Calculated properties

Zn3Mo2O9 (space group P21/m), Al on Zn's site, site 2a at 0 0 0 / r2SCAN with HSE06 band edges (remark: further charges may be stable) / ZPL (h⁺ capture at q = 0) 3.15 eV / structural relaxation energy after a defect of charge 0 captures a hole 1.02 eV / mean phonon energy ħω for hole capture at q = 0 78 meV / lower bound on the electron–phonon coupling strength (Huang–Rhys S) for hole capture at defect charge 0 13.1 / classical hole capture barrier (q = 0) 1.11 eV / emission peak energy for radiative hole capture in charge state 0 2.13 eV